Simulation summary

At the r2SCAN level, NiSi in C2/m shows a conventional cell volume (16 atoms) of 189.6 Å³. At the PET-MAD-S 1.6 (machine-learned potential) level, Ag2CuSiSTe3 in Cm shows a cell volume (Z = 2) of 421.2 Å³.